Simulation summary

* monoclinic GeP in C2/m, at 300 K: r2SCAN+rVV10 median group velocity vg of the heat carriers in the most thermally resistive direction 0.85 km s⁻¹, median lifetime of heat-carrying phonons along the direction of lowest thermal conductivity 53 ps
* BaCdO₂ in Pnma: a thermal average over PBEsol's bands (fitted to HSE06's) m*_cond (electrons, HSE06 bands) 0.347 mₑ
* InNiY in Pnma: r2SCAN meta-GGA bare Drude plasma energy 3.41 eV, lowest of the three principal unscreened plasma energies 2.80 eV, first (lowest) plasmon energy 12.97 eV, localized surface plasmon resonance quality factor −ε1/ε2 at 633 nm 0.17, solar absorptance αs (opaque) 41 %, luminous transmittance of a 10 nm thick film 25 %
* AsBrCdHg in Pmma: r2SCAN+rVV10 dω/dP of the highest-frequency phonon 3.7 cm-1/GPa, γi of the highest-frequency mode 0.34, minimum mode Grüneisen parameter γ_min (ω ≥ 50 cm-1) -0.2, bulk modulus 23 GPa
* CaCl₄InRb in I4mm: r2SCAN+rVV10 rubidium 4p occupation number per atom 6.0, centre of gravity of the occupied Rb 4p states with respect to the top of the valence band -9.30 eV, indium 5s occupation number per atom 1.9, centre of gravity of the occupied In 5s states with respect to the top of the valence band -1.76 eV, indium 5p occupation number per atom 0.7, chlorine 3p occupation number per atom 5.7
* L21 AlNi₂Ta: revPBE E_f -0.46 eV per atom
* GeO in Pca2₁, Er substitutional on Ge, defect formation energy minimized over growth conditions: r2SCAN+rVV10 with HSE06 band edges (remark: further charges may be stable) defect formation energy at mid-gap 3.00 eV
* GaInSe₃ in R3m: optB88-vdW density of states within about 0.2 eV of the Fermi energy 0.227 states/eV per atom
* Hf₃MoN₄ in C2/m: DFT (PBEsol) theoretical band gap 0.00 eV
* BKSe₃ in Cc: r2SCAN+rVV10 shifted to the HSE06 gap refractive index for 589 nm light polarised at an angle of 9° to the a-axis 2.19, refractive index nb at 589 nm 2.29, principal refractive index at 589 nm (axis nearly normal to the ab plane) 2.68
* K₃O₈RbS₂ in P-3m1: r2SCAN meta-GGA average electron effective mass 0.66 mₑ
* C₃H₉Cl₃GaOP in Cc: r2SCAN+rVV10 and r2SCAN elastic constant C46 1.6 GPa
* C₃H₄AgN₃ in Pna2₁: r2SCAN+rVV10 shifted to the HSE06 gap refractive index in the long-wavelength limit 1.80, electronic dielectric constant 3.23, n(589 nm) 1.83, double refraction at long wavelengths 0.190, double refraction for 589 nm light 0.203, Abbe no. 39
* GeHfMg₂O₆ in R3, uniaxial [0001] strain of +3.6%: HSE06 hybrid DFT avg. transverse strain εT -0.588 %
* Na₂Ru(NO)(NO₂)₄(OH)·2H₂O in C2/m: r2SCAN meta-GGA conduction-band density-of-states effective mass 20 mₑ, effective DOS Nc (T = 300 K) 2.2e+21 cm⁻³, energy separation to the next conduction band 0.05 eV, hole effective mass mh* 2.5 mₑ, mdh* 7.8 mₑ, valence band effective density of states Nv at 300 K 5.5e+20 cm⁻³
* Pd₆Si in Cmcm: r2SCAN meta-GGA electric field gradient Vzz at Si 1.26 ×10²¹ V/m², (Vxx − Vyy)/Vzz at the Si site 0.98
* CoMnTa in Imma: r2SCAN + spin-orbit coupling spin magnetisation 0.93 T
* SrCaNi(PO4)2 in P-1: r2SCAN+U shifted to the HSE06 gap refractive index in the long-wavelength limit 1.68, electronic dielectric constant 2.82, n(589 nm) 1.70, double refraction at long wavelengths 0.029, double refraction for 589 nm light 0.032, Abbe no. 64
* C₁₅H₂₁NO₃ in P2₁: r2SCAN+rVV10 effective hole mass parallel to b 25 mₑ
* tetragonal O₃W in P4/ncc, uniaxial [110] strain of -1.5%: PET-OMAD-S (machine-learned potential) minimum optical phonon frequency ω_min at the Γ point (imaginary modes negative) -37.54 1/cm
* Ba2SrCl6 in P-62m: DFT-LDA (remark: without LO-TO splitting) highest phonon wavenumber at q = 0 (without LO–TO splitting) 243 1/cm
* Mg3HfZr2Ir3In3 in Imm2: DFT (PBEsol) cell volume per atom 17.6 Å3/atom
* B₂HfMn₂ in I4/mmm: r2SCAN meta-GGA Mn-projected spin moment magnitude from a calculation with spin-orbit coupling 2.32 Bohr magnetons
* Al₄RuSr in Pmma: r2SCAN meta-GGA electric field gradient Vzz at Sr -4.26 ×10²¹ V/m², (Vxx − Vyy)/Vzz at the Sr site 0.80, magnitude of CQ(Sr) 31.4 MHz, highest NQR transition frequency for Sr 4.95 MHz, electric field gradient Vzz at Ru 2.53 ×10²¹ V/m², (Vxx − Vyy)/Vzz at the Ru site 0.23